Calculated properties

* monoclinic Cr2ZrS4 (C2/m), for T = 600 K: r2SCAN median heat-carrier MFP 14 nm, median v_g of heat-carrying phonons 3.2 km s⁻¹, median relaxation time τ of the heat carriers 3.9 ps
* triclinic C6H28N6S6Pb2 (P-1): r2SCAN (remark: doubtful: the cell isn't fully relaxed) electron effective mass 3.86 m_0